Calculated properties

At the r2SCAN+rVV10 level, Sn5Te4Se (space group I4/mmm, No. 139) shows an interband ε2 (0.5 eV) of 17, an interband ε2 (0.75 eV) of 26, an interband ε2 (1 eV) of 42, an interband ε2 (1.25 eV) of 55, an interband ε2 (1.5 eV) of 63 and an interband ε2 (2 eV) of 49.
According to r2SCAN with HSE06 band edges, Mn_Sn in Bi12SnO20 (space group I23, No. 197) (Δμ at the growth limit of lowest defect ΔHf) (remark: Its formation energy is below zero at every Fermi level, so either the crystal takes up this defect in bulk, or a competing phase that would limit it isn't listed) has a formation energy with Fermi level at valence band top (charge +3) of -3.86 eV, a formation energy with Fermi level at valence band top (charge +2) of -3.35 eV, a formation energy with Fermi level at valence band top (charge +1) of -2.47 eV, a formation energy with Fermi level at valence band top (charge 0) of 0.04 eV, a formation energy with Fermi level at valence band top (charge -1) of 2.38 eV and a formation energy with Fermi level at valence band top (charge -2) of 4.57 eV.
According to GW (G₀W₀@r2SCAN), Y4Zr3O12 (space group P1, No. 1) has a theoretical least direct gap of 6.57 eV, a quasiparticle weight at valence top of 0.77, a quasiparticle weight at conduction bottom of 0.82, a theoretical band gap with spin-orbit coupling of 6.50 eV and a theoretical least direct gap with spin-orbit coupling of 6.57 eV.
At the r2SCAN meta-GGA level, CaGaNbO5 (space group C2/c, No. 15) shows an energy above hull of 29 meV/atom, a cohesive energy of 6.02 eV/atom and a density of 4.53 g/cm³.